r2SCAN with HSE06 band edges predicts that Tm on the Ag site in tetragonal Ag₂BeS₄Sn in I4̄, No. 82 (2c site (0, 0.5, 0.25), most favorable growth conditions for this defect) has a formation energy at the VBM for charge state +2 of 0.00 eV and a formation energy at the VBM for charge state 0 of 3.15 eV. r²SCAN gives Hf20BC4N15 in R3m (no spin) a mass per unit volume of 13.40 g cm⁻³, a cohesive energy of 7.60 eV atom⁻¹ and an electronic density of states at the Fermi level N(EF) of 0.263 per eV per atom. r2SCAN+rVV10 predicts that trigonal O₈S₂Sb in P3̄m1, No. 164 has a mass per unit volume of 3.60 g cm⁻³. r²SCAN gives orthorhombic AlCu₅Pd₆ in Cmmm, No. 65 an average interband ε₂ between 800 and 2500 nm of 29. r²SCAN gives tetragonal Al₈CaMn₄ in I4/mmm, No. 139 a largest spin magnetic moment in an atom-centered sphere of 3.09 μB and an energy of the lowest competing magnetic order relative to the lowest altermagnetic order of -53 meV per magnetic atom. PBEsol predicts that orthorhombic AlTiZn in Immm, No. 71 has a resistivity ρ at 300 K of 30 μΩ·cm. r²SCAN predicts that cubic CuIr₇ in Fm3̄m, No. 225 has a compression modulus of 346 GPa. r²SCAN predicts that hexagonal Ir₃Tc in P6₃/mmc, No. 194 has an E_form of -0.2 eV atom⁻¹. r²SCAN gives orthorhombic Na₂Pd₃S₄ in Fddd, No. 70 an Eg (r2SCAN, no SOC) of 0.80 eV. r²SCAN predicts that monoclinic N₂VZr₂ in C2/m, No. 12 has an interband ε2 at 3 eV of 14 and an interband ε2 at 5 eV of 6.7. PBEsol predicts that hexagonal Ag₂TeY₂ in P6̄m2, No. 187 (lattice parameters set to Y₂Cu₂Te values) has a DOS within ~0.2 eV of EF of 0.546 states/eV per atom. r²SCAN gives foordite Nb₂O₆Sn a hull distance of 0.0 meV/atom, a cohesive energy of 6.27 eV atom⁻¹, a mass per unit volume of 5.67 g cm⁻³ and an E_form (SOC) of -2.584 eV atom⁻¹. r²SCAN gives Ba2Au6InSi in R-3m a real part of the dielectric constant at a wavelength of 633 nm of -8.4 and an ε″(633 nm) of 14. HSE06+SOC gives electrons as charge carriers in orthorhombic O₂₀Sn₇Ti₃ in Cmmm, No. 65 a Seebeck coefficient S at T = 900 K and doping concentration 1e+18 cm⁻³ of -713 μV/K, a Seebeck coefficient S at T = 900 K and doping concentration 1e+19 cm⁻³ of -515 μV/K, a Seebeck coefficient S at T = 900 K and doping concentration 1e+20 cm⁻³ of -318 μV/K and a Seebeck coefficient S at T = 900 K and doping concentration 1e+21 cm⁻³ of -133 μV/K. r2SCAN+SOC predicts that valence-band holes in hexagonal CuSbSr in P6₃/mmc, No. 194 (remark: The undoped crystal's own electrons and holes change the coefficient by 10 μV/K or more up to 10¹⁹ per cm³ at 300 K, up to 10¹⁹ at 600 K and up to 10²⁰ at 900 K, and the second set's often at heavier doping and lower temperature too. Those values hang on the overlap, and on giving electrons and holes the same relaxation time. r2SCAN can close a real gap. HSE06 gives these bands a gap of 0.23 eV) has a Seebeck coefficient S at T = 900 K and doping concentration 1e+18 cm⁻³ of 17 μV/K, a Seebeck coefficient S at T = 900 K and doping concentration 1e+19 cm⁻³ of 25 μV/K and a Seebeck coefficient S at T = 900 K and doping concentration 1e+20 cm⁻³ of 77 μV/K. r2SCAN with HSE06 band edges gives a Ba-on-In antisite in monoclinic BaIn₂O₄ in P2₁/c, No. 14 (Wyckoff position 4e at (0.44, 0.25, 0.45)) a (+/-) transition level above the valence band of 1.01 eV and a (+/-) transition level below the conduction band of 1.69 eV.